HgPb₂Cl₄ (C2/m, monoclinic)
functional: rev-vdW-DF2
conventional cell volume: 511.6 Å³
number of formula units Z: 2

Tl2PtS2 (Pbam)
functional: r2SCAN+rVV10
conventional cell volume: 236.5 Å³
number of formula units Z: 2

YOBr (P4/nmm)
functional: vdW-DF3-opt2
volume of the unit cell: 119.2 Å³
number of formula units Z: 2

Sb (R-3m)
functional: r2SCAN+D4
unit-cell volume (hexagonal axes): 779.0 Å³
number of atoms in the cell: 24
volume per atom: 32.46 Å³

NaAg2PO4 (I-42m)
functional: DFT-HSE06
unit cell volume (16 atoms): 217.8 Å³
volume per atom: 13.61 Å³

C₁₈H₁₈O₂S₂ (P2₁/c, monoclinic)
functional: r2SCAN+rVV10
cell volume V (Z = 2): 776.0 Å³
volume per atom: 9.700 Å³

Cs₂UW₃O₁₂ (P2/m, monoclinic)
functional: r2SCAN+U
conventional cell volume (Z = 2): 590.8 Å³
volume per atom: 16.41 Å³

CuF₂ (Pbca, orthorhombic)
functional: rVV10
remark: not the ground state
volume of the unit cell (12 atoms): 134.9 Å³

BaSr2RhO5 (Immm)
functional: PET-OMat-S (machine-learned potential)
unit cell volume (18 atoms): 279.3 Å³

VO₂(M1)
functional: r2SCAN+U+rVV10
volume of the unit cell (12 atoms): 117.7 Å³

marcasite-type OsAs₂
functional: RPBE
unit-cell volume: 106.0 Å³
number of formula units Z: 2

W₃TeSe₂S₃ (Cm, monoclinic)
functional: r2SCAN+rVV10
unit cell volume: 371.0 Å³
number of formula units Z: 2

In8C (R-3m)
functional: DFT-r2SCAN
unit cell volume (hexagonal axes, 27 atoms): 670.7 Å³

CaIr₂As₂ (I4/mmm, tetragonal)
functional: DFT-r2SCAN
conventional cell volume (10 atoms): 190.3 Å³

Ag6ZnIn (P4/mmm)
functional: DFT-PBE
conventional cell volume: 144.3 Å³
number of atoms in the cell: 8

ordered PbS₀.₂₅Se₀.₇₅ (Pmm2, orthorhombic)
functional: rev-vdW-DF2
unit cell volume: 229.3 Å³
number of atoms in the cell: 8

TaNbAu₃ (Cmcm, orthorhombic)
functional: r2SCAN-L
unit cell volume (20 atoms): 354.7 Å³
volume per atom: 17.73 Å³

Th3Ge2Se2 (I213)
functional: DFT-r2SCAN
cell volume: 714.8 Å³
number of formula units Z: 4

ordered Hf₁.₅Ti₀.₅Ge (Fmm2, orthorhombic)
functional: DFT-r2SCAN
unit-cell volume: 443.9 Å³
number of atoms in the cell: 24

BaCuAl (P4/nmm, tetragonal)
functional: r2SCAN+rVV10
volume of the unit cell (6 atoms): 172.2 Å³
volume per atom: 28.70 Å³

Na₂Ti₆O₁₃ (C2/m, monoclinic)
functional: B3LYP
conventional cell volume (Z = 2): 520.0 Å³
volume per atom: 12.38 Å³

Rb₃Au₃In (C2/m, monoclinic)
functional: DFT-r2SCAN
cell volume: 931.6 Å³
number of atoms in the cell: 28

La2TiGaS6 (Fm-3m)
functional: DFT-PBEsol
unit cell volume (40 atoms): 815.5 Å³

PbSi₃C₂Ge₂ (P-4m2, tetragonal)
functional: DFT-r2SCAN
unit-cell volume (Z = 1): 134.2 Å³